First-principles data

We ran r²SCAN on Ge$_4$La$_3$Ni$_2$Pd$_2$ in Immm and found that its main component V$_{zz}$ of the EFG tensor at Ni is -0.27 ×10²¹ V/m², its Ni-site field-gradient asymmetry parameter is 0.33, its Ni quadrupolar coupling magnitude is 1.05 MHz, its highest pure quadrupole resonance frequency of nickel is 0.532 MHz, its main component V$_{zz}$ of the EFG tensor at Pd is 17.7 ×10²¹ V/m² and its Pd-site field-gradient asymmetry parameter is 0.20.
When AsBa$_6$Br$_3$Sb$_2$ in C2/m is calculated with r2SCAN+rVV10, the main component V$_{zz}$ of the EFG tensor at Sb is 5.47 ×10²¹ V/m², the Sb-site field-gradient asymmetry parameter is 0.02, the Sb quadrupolar coupling magnitude is 71.9 MHz, the highest pure quadrupole resonance frequency of antimony is 21.6 MHz, the main component V$_{zz}$ of the EFG tensor at As is 3.32 ×10²¹ V/m² and the As-site field-gradient asymmetry parameter is 0.05.
When CrO$_8$Se$_2$Tl in P$\bar{3}$ is calculated with r²SCAN, the main component V$_{zz}$ of the EFG tensor at Tl is 7.28 ×10²¹ V/m², the Tl-site field-gradient asymmetry parameter is 0.00, the main component V$_{zz}$ of the EFG tensor at Cr is -1.18 ×10²¹ V/m², the Cr-site field-gradient asymmetry parameter is 0.03, the Cr quadrupolar coupling magnitude is 4.27 MHz and the highest pure quadrupole resonance frequency of chromium is 2.13 MHz.
When Fe$_4$Hf$_5$Ni in P4/mmm is calculated with r²SCAN, the main component V$_{zz}$ of the EFG tensor at Ni is 0.92 ×10²¹ V/m², the Ni-site field-gradient asymmetry parameter is 0.19, the Ni quadrupolar coupling magnitude is 3.61 MHz and the highest pure quadrupole resonance frequency of nickel is 1.81 MHz.